When Fe7Co2 (space group P-3m1) is calculated with r²SCAN + SOC, the magnetocrystalline anisotropy coefficient is 0.25 MJ/m³, the anisotropy energy E_ani is 0.018 meV per magnetic atom, the anisotropy field is 0.25 T, the magnetic hardness parameter κ is 0.22, the theoretical (BH)_max is 445 kJ/m³ and the spin contribution to the magnetization is 2.49 T.